Within HSE06, of the electrons alone, at long wavelengths, CaYTa2O3N3 in R3 is found to have an optical anisotropy Δn of 0.282 and an index of refraction (n) of 2.519. MoBO3 in R-3c was studied in HSE06, on the structure from r2SCAN+U, of the electrons alone, at long wavelengths, where its optical anisotropy Δn equals 0.091 and its index of refraction (n) equals 2.031. Within r2SCANh, of the electrons alone, at long wavelengths, In2Po2O7 in Fd-3m is found to have an optical anisotropy Δn of 0.000 and an index of refraction (n) of 2.431. LaBi4Fe5O15 in P1 was studied in HSE06, on the structure from r2SCAN+U, of the electrons alone, at long wavelengths, where its optical anisotropy Δn equals 0.120 and its index of refraction (n) equals 2.479. Within r2SCAN, of the electrons alone, at long wavelengths, LiVO3 (lithium metavanadate) in R3c is found to have an optical anisotropy Δn of 0.289 and an index of refraction (n) of 2.333. CuZn2AlSe4 in I-42m was studied in r2SCANh, of the electrons alone, at long wavelengths, where its optical anisotropy Δn equals 0.006 and its index of refraction (n) equals 2.497. Within r2SCAN, of the electrons alone, at long wavelengths, CaRe2O8 (calcium perrhenate) in P-3 is found to have an optical anisotropy Δn of 0.010 and an index of refraction (n) of 1.665. Within r2SCANh, of the electrons alone, at long wavelengths, HfOS (hafnium oxysulfide) in P213 is found to have an optical anisotropy Δn of 0.000 and an index of refraction (n) of 2.496. Bi4O7 in P-1 was studied in HSE06, of the electrons alone, at long wavelengths, where its optical anisotropy Δn equals 0.145 and its index of refraction (n) equals 2.329. TiTeO4 in Pna21 was studied in r2SCANh, of the electrons alone, at long wavelengths, where its optical anisotropy Δn equals 0.106 and its index of refraction (n) equals 2.405. Within r2SCAN, of the electrons alone, at long wavelengths, BaZnGeO4 (barium zinc germanate) in P63 is found to have an optical anisotropy Δn of 0.025 and an index of refraction (n) of 1.803.